At the RPA@r2SCAN level, ZrMoVN3 (space group Imm2) (remark: doubtful: it includes the strain energy of another functional's geometry) shows a formation energy per atom of -0.7 eV atom⁻¹.

At the r2SCAN meta-GGA level, AcCuPu2N4 (space group Cmcm) shows a formation energy per atom of -1.2 eV atom⁻¹.